KAuO2 (Pmmm), at 600 K by r2SCAN => upper cut-off frequency enclosing 50% of the integrated spectral thermal conductivity κ(ω) for 100 nm grains 97 cm⁻¹, upper cut-off frequency enclosing 90% of the integrated spectral thermal conductivity κ(ω) for 100 nm grains 264 cm⁻¹
Sr₂ZnAsP (Cmc2₁, #36), calculated at 300 K by r2SCAN+rVV10 => upper cut-off frequency enclosing 50% of the integrated spectral thermal conductivity κ(ω) for 100 nm grains 66 cm⁻¹, upper cut-off frequency enclosing 90% of the integrated spectral thermal conductivity κ(ω) for 100 nm grains 177 cm⁻¹
Sr₅Sn₂P₆ (Pbam, #55), calculated at 300 K by r2SCAN+rVV10 => upper cut-off frequency enclosing 50% of the integrated spectral thermal conductivity κ(ω) for 100 nm grains 62 cm⁻¹, upper cut-off frequency enclosing 90% of the integrated spectral thermal conductivity κ(ω) for 100 nm grains 129 cm⁻¹
MgMnN₂ (R3̄m, #166), calculated at 600 K by r2SCAN => upper cut-off frequency enclosing 50% of the integrated spectral thermal conductivity κ(ω) for 100 nm grains 205 cm⁻¹, upper cut-off frequency enclosing 90% of the integrated spectral thermal conductivity κ(ω) for 100 nm grains 429 cm⁻¹
PtGaCrO₆ (P4₂nm, #102), calculated at 600 K by r2SCAN => upper cut-off frequency enclosing 50% of the integrated spectral thermal conductivity κ(ω) for 100 nm grains 101 cm⁻¹, upper cut-off frequency enclosing 90% of the integrated spectral thermal conductivity κ(ω) for 100 nm grains 212 cm⁻¹
spinel MgCo₂O₄, calculated at 300 K by r2SCAN+U => upper cut-off frequency enclosing 50% of the integrated spectral thermal conductivity κ(ω) for 100 nm grains 154 cm⁻¹, upper cut-off frequency enclosing 90% of the integrated spectral thermal conductivity κ(ω) for 100 nm grains 333 cm⁻¹
perovskite SrHfS₃, calculated at 600 K by r2SCAN => upper cut-off frequency enclosing 50% of the integrated spectral thermal conductivity κ(ω) for 100 nm grains 49 cm⁻¹, upper cut-off frequency enclosing 90% of the integrated spectral thermal conductivity κ(ω) for 100 nm grains 129 cm⁻¹
Y2MnS4 (Fd-3m), at 600 K by r2SCAN => upper cut-off frequency enclosing 50% of the integrated spectral thermal conductivity κ(ω) for 100 nm grains 54 cm⁻¹, upper cut-off frequency enclosing 90% of the integrated spectral thermal conductivity κ(ω) for 100 nm grains 136 cm⁻¹